r2SCAN+rVV10 shifted to the HSE06 gap predicts that KInZrCl6 (space group P-31c) has a refractive index at 589 nm (across c) of 1.96 and a refractive index at 589 nm (along c) of 1.94.
r2SCAN+rVV10 shifted to the HSE06 gap predicts that GaAl<sub>2</sub>Te<sub>3</sub> (space group #12) has a refractive index at 589 nm (at 8° from c) of 3.11, a refractive index at 589 nm (along b) of 3.14 and a refractive index at 589 nm (nearly perpendicular to the bc plane) of 3.20.
r2SCAN+rVV10 shifted to the HSE06 gap gives AgIrBr<sub>4</sub> (space group #12) a refractive index at 589 nm (at 36° from c) of 2.44, a refractive index at 589 nm (along b) of 2.54 and a refractive index at 589 nm (at 24° from a) of 2.56.
r2SCAN shifted to the HSE06 gap predicts that Bi<sub>2</sub>Cu<sub>2</sub>O<sub>2</sub>TeSe (space group #99) has a refractive index at 589 nm (across c) of 4.54 and a refractive index at 589 nm (along c) of 4.56.
r2SCAN+rVV10 shifted to the HSE06 gap predicts that Rb<sub>2</sub>SrPaSe<sub>4</sub> (space group #10) has a refractive index at 589 nm (at 38° from c) of 2.10, a refractive index at 589 nm (along b) of 2.20 and a refractive index at 589 nm (at 20° from a) of 2.23.
r2SCAN+U shifted to the HSE06 gap gives UAm<sub>3</sub>O<sub>7</sub> (space group #63) a refractive index at 589 nm (along a) of 2.55, a refractive index at 589 nm (along b) of 2.48 and a refractive index at 589 nm (along c) of 2.42.
r2SCAN+U shifted to the HSE06 gap gives CoMn2O4 (space group P1) a refractive index at 589 nm (at 35° from a) of 2.22, a refractive index at 589 nm (at 16° from c) of 2.55 and a refractive index at 589 nm (at 39° from b) of 2.69.
r2SCAN shifted to the HSE06 gap predicts that NaSO2 (space group P2/c) has a refractive index at 589 nm (along b) of 1.64, a refractive index at 589 nm (at 30° from a) of 1.80 and a refractive index at 589 nm (at 59° from c) of 2.29.